Simulation summary

1. ferroelectric orthorhombic HfO2, F–Sr complex (F(O)–Sr(Hf)): PBE0 (remark: the host may rearrange around F_O–Sr_Hf(+1)) binding energy (positive if they attract) (F_O(+1) + Sr_Hf(0) → F_O–Sr_Hf(+1)) 0.55 eV
2. monoclinic ZrO2, Sr–Sr complex (Sr(Zr)–Sr(Zr)): HSE06 (remark: the host may rearrange around Sr_Zr–Sr_Zr(0); the host may rearrange around Sr_Zr(0)) binding energy (positive if they attract) (Sr_Zr(0) + Sr_Zr(0) → Sr_Zr–Sr_Zr(0)) 1.41 eV
3. alpha-Al2O3 (space group R-3c), Ga on Al's site next to N on O's site: PBE0 binding energy (positive if they attract) (Ga_Al(0) + N_O(+3) → Ga_Al–N_O(+3)) 0.22 eV, binding energy (positive if they attract) (Ga_Al(0) + N_O(+2) → Ga_Al–N_O(+2)) 0.21 eV, binding energy (positive if they attract) (Ga_Al(0) + N_O(+1) → Ga_Al–N_O(+1)) 0.14 eV, binding energy (positive if they attract) (Ga_Al(0) + N_O(0) → Ga_Al–N_O(0)) 0.11 eV, binding energy (positive if they attract) (Ga_Al(0) + N_O(-1) → Ga_Al–N_O(-1)) 0.33 eV
4. zinc-blende GaAs (space group F-43m), C on As's site next to a vacancy of As: HSE06 (remark: v_As can rearrange into a lower defect) binding energy (positive if they attract) (Fermi level at the valence band's top) 0.95 eV, binding energy (positive if they attract) (Fermi level at mid-gap) 0.52 eV, binding energy (positive if they attract) (Fermi level at the conduction band's bottom) -0.17 eV, binding energy (positive if they attract) (between neutral defects) 1.47 eV